First-principles data

r2SCAN+rVV10 predicts that CsKSnSeS2 (#12) has an EFG tensor eigenvalue Vzz for Cs of 4.83 ×10²¹ V/m², an EFG asymmetry parameter η at the Cs site of 0.25, a magnitude of e²qQ/h at the Cs site of 0.400 MHz, a highest-frequency Cs NQR line of 0.085 MHz, an EFG tensor eigenvalue Vzz for K of -0.59 ×10²¹ V/m² and an EFG asymmetry parameter η at the K site of 0.43. r²SCAN gives Sc3Hf2TiN6 (C2/m) a shear modulus of 185 GPa, a modulus of elasticity of 443 GPa, a Poisson's coefficient ν of 0.20, a ρ of 7.76 g/cm3, an inverse volume compressibility of 244 GPa and a universal anisotropy index A^U of 0.01. r2SCAN+rVV10 gives BaAu2SiS4 (I222) a calculated direct band gap of 1.60 eV and a calculated Eg (with SOC) of 1.08 eV. GGA-PBEsol gives CsNa2Bi (P-3m1) an atomic volume of 38.3 Å3/atom.